First-principles data

antiperovskite Ca3NSb by r²SCAN => electron effective mass m* 0.21 m0